| formula | symmetry | theory | result |
|---|---|---|---|
| NiBi₄S₇ | C2/m | r2SCAN | unit cell volume 578.2 Å³; number of atoms in the cell 24; volume per atom 24.09 Å³ |
| Mg₂Hg₂S₃Te | P4mm | r2SCAN | unit cell volume 181.7 Å³; number of formula units Z 1 |
| AgIn2Sn2 | I4mm | PET-OMat-S (machine-learned potential) | volume of the conventional unit cell 254.6 Å³; number of formula units Z 2 |
| CuY₃O₆ | P1̄ | PBEsol | unit cell volume (10 atoms) 126.5 Å³; volume per atom 12.65 Å³ |